{"compound": "tetragonal LaCu4GeP2", "space_group": "P4/nmm", "method": "r2SCAN", "distance to the convex hull [meV per atom]": 57, "cohesive energy [eV per atom]": 4.24, "density of states at the Fermi energy [per eV per atom]": 0.27, "Sommerfeld parameter γ from the bare DOS at EF [mJ/(mol K²)]": 5.04, "theoretical density [g cm⁻³]": 6.94}
{"compound": "tetragonal Mg5PdPb", "space_group": "P4/mmm", "method": "r2SCAN", "distance to the convex hull [meV per atom]": 8, "cohesive energy [eV per atom]": 2.52, "density of states at the Fermi energy [per eV per atom]": 0.25, "Sommerfeld parameter γ from the bare DOS at EF [mJ/(mol K²)]": 4.13, "theoretical density [g cm⁻³]": 4.77, "formation energy per atom including spin-orbit coupling [eV per atom]": -0.307}